First-principles data

| Crystal | Space group | Method | Remark | Result |
|---|---|---|---|---|
| orthorhombic nickel titanium oxide NiTi11O24 | Cmmm | r2SCAN+U | - | unit-cell volume (Z = 2) 741.6 Å³; volume per atom 10.30 Å³ |
| monoclinic cesium beryllium plutonium fluoride CsBe2PuF8 | C2 | r2SCAN+U | - | unit-cell volume (24 atoms) 380.9 Å³ |
| B6SbP5 | P31m | r2SCAN | - | unit-cell volume 150.9 Å³; number of atoms in the cell 12 |
| hexagonal lanthanum cobalt aluminum silicide La3CoAl3Si2 | P-62m | r2SCAN | - | unit-cell volume 195.8 Å³; number of formula units Z 1 |
| zincblende aluminum phosphide | - | PET-OMAD-S (machine-learned potential) | - | unit-cell volume (Z = 4) 163.7 Å³ |
| delta-cesium lead triiodide | Pnma | r2SCAN | - | unit-cell volume 931.8 Å³; number of atoms in the cell 20 |
| tetragonal scandium silver silicide ScAg5Si | P4/mmm | MS-PBEl | - | unit-cell volume 128.1 Å³; number of formula units Z 1 |
| orthorhombic mercury telluride | Pnnm | r2SCAN+rVV10 | - | unit-cell volume (8 atoms) 264.7 Å³ |
| monoclinic Ba2AlSiP | P21/m | PBEsol | - | unit-cell volume 312.6 Å³; number of formula units Z 2; volume per atom 31.26 Å³ |
| GdIn3 | Pm-3m | r2SCAN | - | unit-cell volume 99.84 Å³; number of formula units Z 1 |
| hexagonal U-Tc-Ga compound UTc2Ga | P63/mmc | PBE | - | unit-cell volume 150.5 Å³; number of atoms in the cell 8; volume per atom 18.81 Å³ |
| PdSeO4 | C2/c | PBEsol | - | unit-cell volume 380.2 Å³; number of formula units Z 4 |
| monoclinic calcium cadmium phosphide Ca3Cd2P4 | C2/m | PBEsol | - | unit-cell volume 386.9 Å³; number of atoms in the cell 18 |
| Sr3MnBi2O9 | P-3m1 | HSEsol | - | unit-cell volume 204.7 Å³; number of formula units Z 1 |
| rhombohedral Zr3NO | R-3 | PBEsol | - | unit-cell volume (hexagonal axes) 421.6 Å³; number of formula units Z 6 |
| triclinic potassium mercury indium oxide K3Hg2In3O8 | P-1 | r2SCAN | - | unit-cell volume (Z = 1) 251.7 Å³; volume per atom 15.73 Å³ |
| C36 TaCo2 | P63/mmc | r2SCAN | - | unit-cell volume (24 atoms) 308.6 Å³ |
| tetragonal chromium phosphide | I41md | PBEsol | - | unit-cell volume 95.14 Å³; number of formula units Z 4 |
| trigonal gold cadmium arsenide AuCdAs | P3m1 | HSE06 | doubtful: it relaxed to a cell whose proportions differ from the given one's by over 8% | unit-cell volume (3 atoms) 64.51 Å³ |
| rhombohedral Au-Zn-Ga compound Au2Zn3Ga3 | R32 | SG4 | - | unit-cell volume (hexagonal axes, 24 atoms) 375.5 Å³ |
| cubic AlB3P4 | P-43m | vdW-DF-C09 | - | unit-cell volume (Z = 1) 112.6 Å³ |
| Ba2YInSe5 | Cmc21 | B3LYP | - | unit-cell volume (Z = 4) 1159 Å³ |
| RuRhCo2Al4 | I4/mmm | SevenNet-l3i5 (machine-learned potential) | - | unit-cell volume (16 atoms) 202.4 Å³ |
| Hf3Zr2Mn | Cmmm | r2SCAN | - | unit-cell volume (Z = 2) 245.4 Å³ |
| tetragonal Ti-Ag compound TiAg4 | I4/m | PBEsol | - | unit-cell volume (Z = 2) 163.4 Å³ |
| tetragonal NaAlSiS4 | I-4 | HSE06 | - | unit-cell volume 333.9 Å³; number of atoms in the cell 14 |
| CeEu3O6 | R-3 | r2SCAN | - | unit-cell volume (hexagonal axes) 993.6 Å³; number of atoms in the cell 60; volume per atom 16.56 Å³ |
| hexagonal Fr3OI | P63/mmc | PET-MAD-S 1.6 (machine-learned potential) | - | unit-cell volume (Z = 2) 442.9 Å³ |
| Ba2ZnTeS5 | Cmc21 | r2SCAN+rVV10 | - | unit-cell volume (Z = 4) 919.1 Å³; volume per atom 25.53 Å³ |
| vanadium dioxide(B) | - | r2SCANh | - | unit-cell volume 270.2 Å³; number of formula units Z 8; volume per atom 11.26 Å³ |
| orthorhombic gadolinium tin nitride GdSn3N5 | Cmcm | PBE | - | unit-cell volume (36 atoms) 474.8 Å³ |
| trigonal thallium tin telluride Tl2SnTe2 | P-3m1 | r2SCAN+rVV10 | - | unit-cell volume 171.7 Å³; number of atoms in the cell 5; volume per atom 34.34 Å³ |